First-principles data

| crystal | symmetry | functional | absorption of a small sphere in water (400 to 700 nm) [μm²/μm³] | absorption of a small sphere in water (700 to 1350 nm) [μm²/μm³] |
|---|---|---|---|---|
| LaAg$_8$Al$_4$ intermetallic | I4/mmm | DFT-r2SCAN | 20 | 4.2 |
| Ni5Zn2Si | I4/mmm | DFT-r2SCAN | 21 | 4.1 |
| ScTiCoIr intermetallic | F-43m | DFT-r2SCAN | 10 | 4.7 |
| Ni$_3$PdGa$_3$Al intermetallic | R3 | DFT-r2SCAN | 14 | 4.8 |
| TiZn$_2$Al intermetallic | P4/mmm | DFT-r2SCAN | 16 | 6.7 |
| PtIn$_3$Ga intermetallic | C2/m | DFT-r2SCAN | 11 | 3.0 |
| AgInGa$_6$ intermetallic | Pmm2 | DFT-r2SCAN | 5.0 | 1.8 |
| Y2Al | I4/mmm | DFT-r2SCAN | 20 | 6.7 |